DFT (r2SCAN) gives orthorhombic KC8 (space group Fddd, orthorhombic) a nearest neighbours (C–C) of 1.43 Å and a nearest neighbours (K–C) of 3.01 Å.

DFT (r2SCAN) gives monoclinic Cu2GaAlO10As2 (space group P21, monoclinic) a nearest neighbours (As–O) of 1.68 Å, a nearest neighbours (Al–O) of 1.75 Å, a nearest neighbours (Ga–O) of 1.82 Å and a nearest neighbours (Cu–O) of 1.93 Å.

DFT (r2SCAN) predicts that tetragonal V5As4 (space group I4/m, tetragonal) has a nearest neighbours (V–As) of 2.48 Å.

DFT (r2SCAN) gives LiTaO2F2 (space group P21/c) a nearest neighbours (Ta–O) of 1.88 Å, a nearest neighbours (Li–F) of 1.93 Å and a nearest neighbours (Ta–F) of 2.01 Å.

DFT (r2SCAN) gives Ba2Pd3ZnSn4 (space group P-4m2) a nearest neighbours (Pd–Sn) of 2.73 Å, a nearest neighbours (Zn–Sn) of 2.75 Å and a nearest neighbours (Ba–Sn) of 3.59 Å.

r2SCAN+rVV10 gives monoclinic PaLa2Rb3S6 (space group C2/m, monoclinic) a nearest neighbours (Pa–S) of 2.80 Å, a nearest neighbours (La–S) of 2.92 Å and a nearest neighbours (Rb–S) of 3.30 Å.

DFT (r2SCAN) predicts that monoclinic BiAg3F6 (space group P21/c, monoclinic) has a nearest neighbours (Bi–F) of 2.26 Å and a nearest neighbours (Ag–F) of 2.37 Å.

r2SCAN+rVV10 gives monoclinic C19H10ClNO4 (space group Cc, monoclinic) a nearest neighbours (H–N) of 1.02 Å, a nearest neighbours (C–H) of 1.08 Å, a nearest neighbours (C–O) of 1.21 Å, a nearest neighbours (C–C) of 1.35 Å, a nearest neighbours (C–N) of 1.35 Å and a nearest neighbours (C–Cl) of 1.72 Å.

DFT (r2SCAN) predicts that orthorhombic Fe6ZrYB4 (space group Pmmm, orthorhombic) has a nearest neighbours (Fe–B) of 2.11 Å, a nearest neighbours (Zr–B) of 2.76 Å and a nearest neighbours (Y–B) of 2.83 Å.

DFT (r2SCAN) predicts that orthorhombic SrSO3 (space group Pnma, orthorhombic) has a nearest neighbours (S–O) of 1.53 Å and a nearest neighbours (Sr–O) of 2.62 Å.

DFT (r2SCAN) predicts that tetragonal BePt2Fe (space group P4/mmm, tetragonal) has a nearest neighbours (Pt–Be) of 2.43 Å and a nearest neighbours (Fe–Pt) of 2.70 Å.

r2SCAN+rVV10 gives U2O3Cl4 (space group C2/m) a nearest neighbours (U–O) of 2.04 Å and a nearest neighbours (U–Cl) of 2.57 Å.

DFT (r2SCAN) gives hexagonal MnHfSi (space group P-62m, hexagonal) a nearest neighbours (Mn–Si) of 2.47 Å and a nearest neighbours (Hf–Si) of 2.73 Å.

DFT (r2SCAN) gives orthorhombic In6Cu6La (space group Immm, orthorhombic) a nearest neighbours (Cu–Cu) of 2.70 Å, a nearest neighbours (Cu–In) of 2.73 Å and a nearest neighbours (La–In) of 3.14 Å.

r2SCAN+rVV10 predicts that monoclinic TbLa2Cs3Se6 (space group C2/m, monoclinic) has a nearest neighbours (Tb–Se) of 2.91 Å, a nearest neighbours (La–Se) of 3.02 Å and a nearest neighbours (Cs–Se) of 3.58 Å.

DFT (r2SCAN) predicts that monoclinic Bi2Sn4In5 (space group C2/m, monoclinic) has a nearest neighbours (Sn–Bi) of 3.12 Å, a nearest neighbours (In–Bi) of 3.16 Å, a nearest neighbours (Sn–Sn) of 3.21 Å and a nearest neighbours (In–In) of 3.25 Å.

r2SCAN+rVV10 gives tetragonal RbS2 (space group I-42d, tetragonal) a nearest neighbours (S–S) of 2.07 Å and a nearest neighbours (Rb–S) of 3.20 Å.

r2SCAN+rVV10 predicts that monoclinic Bi6Ba4Se13 (space group P21/m, monoclinic) has a nearest neighbours (Bi–Se) of 2.72 Å and a nearest neighbours (Ba–Se) of 3.13 Å.

DFT (r2SCAN) gives tetragonal AmRa4O5 (space group I4, tetragonal) a nearest neighbours (Am–O) of 2.21 Å and a nearest neighbours (Ra–O) of 2.74 Å.

r2SCAN+U+rVV10 predicts that monoclinic CrCa2NaCl8 (space group P2/m, monoclinic) has a nearest neighbours (Cr–Cl) of 2.36 Å, a nearest neighbours (Na–Cl) of 2.62 Å and a nearest neighbours (Ca–Cl) of 2.65 Å.

r2SCAN+rVV10 gives monoclinic ScTl3Sb2Te6 (space group C2/m, monoclinic) a nearest neighbours (Sc–Te) of 2.96 Å, a nearest neighbours (Sb–Te) of 3.06 Å and a nearest neighbours (Tl–Te) of 3.37 Å.

DFT (r2SCAN) predicts that Sr3MnN3 (space group P63/m) has a nearest neighbours (Mn–N) of 1.74 Å and a nearest neighbours (Sr–N) of 2.63 Å.

DFT (r2SCAN) predicts that La2Ni3OsSi4 (space group P-4m2) has a nearest neighbours (Ni–Si) of 2.36 Å, a nearest neighbours (Os–Si) of 2.39 Å and a nearest neighbours (La–Ni) of 3.11 Å.

r2SCAN+U gives monoclinic U3MgBa4O12 (space group C2/m, monoclinic) a nearest neighbours (U–O) of 2.07 Å, a nearest neighbours (Mg–O) of 2.20 Å and a nearest neighbours (Ba–O) of 2.67 Å.